Computed values

r2SCAN predicts that Cu$_{2}$S$_{3}$Zr (C2/m) has a lowest zone-centre optic mode frequency (negative when imaginary) of -38.00 1/cm.

WC gives LiTaOsPb (F-43m) a lowest zone-centre optic mode frequency (negative when imaginary) of 131.6 1/cm.

r2SCAN+D3(BJ)-ATM predicts that Li2BeSiTe4 (I-4) (at 6 GPa) has a lowest zone-centre optic mode frequency (negative when imaginary) of 48.13 1/cm, a ⟨ε$_{∞}$⟩ of 6.807 and a direction-averaged n(0) of 2.609.

r2SCAN gives As$_{6}$Ga$_{5}$In (P31m) a lowest zone-centre optic mode frequency (negative when imaginary) of 56.51 1/cm.

HSE06+D3(BJ) predicts that TiSeTe (P-3m1) (on the lattice of HfSeTe) has a lowest zone-centre optic mode frequency (negative when imaginary) of 24.33 1/cm.

r2SCAN predicts that CdZn3S3Se (Cm) has a lowest zone-centre optic mode frequency (negative when imaginary) of 50.74 1/cm.

PBEsol gives NbTa$_{2}$W$_{3}$ (Cmm2) a lowest zone-centre optic mode frequency (negative when imaginary) of 57.02 1/cm, a λ$_{ep}$ of 0.512 and a mean free path l$_{e}$ of conduction electrons at room temperature of 8.308 nm.

HSE06 predicts that AlCoSi (P2$_{1}$/m) (at 3 GPa) has a lowest zone-centre optic mode frequency (negative when imaginary) of 188.6 1/cm.

PET-MAD-S 1.6 (machine-learned potential) predicts that B$_{6}$MgV$_{2}$ (P6/mmm) has a lowest zone-centre optic mode frequency (negative when imaginary) of 242.3 1/cm.

r2SCAN gives Cr$_{6}$N$_{2}$PdPt (Fm$\bar{3}$m) a lowest zone-centre optic mode frequency (negative when imaginary) of -89.32 1/cm.

HISS predicts that Ca$_{2}$GaPdRh (Imm2) has a lowest zone-centre optic mode frequency (negative when imaginary) of 104.0 1/cm.

PBEsol gives C$_{5}$Mo$_{2}$Si$_{2}$Ti (P3m1) a lowest zone-centre optic mode frequency (negative when imaginary) of 59.53 1/cm.

HSE06 predicts that Hf4Si2GeZn (P-6m2) has a lowest zone-centre optic mode frequency (negative when imaginary) of 57.02 1/cm.

HSE06 predicts that AuCu I (+2% uniaxial strain along [110], other dimensions held) has a lowest zone-centre optic mode frequency (negative when imaginary) of 125.4 1/cm.

r2SCAN+D3(BJ) gives Cs$_{2}$H$_{6}$InNa (Fm$\bar{3}$m) a lowest zone-centre optic mode frequency (negative when imaginary) of 77.29 1/cm, a ⟨ε$_{∞}$⟩ of 3.658, a direction-averaged n(0) of 1.913 and an optical anisotropy Δn (n$_{e}$ − n$_{o}$) of 0.000.

PBEsol gives PdPt$_{2}$Sb$_{2}$ (R$\bar{3}$m) a lowest zone-centre optic mode frequency (negative when imaginary) of 75.37 1/cm.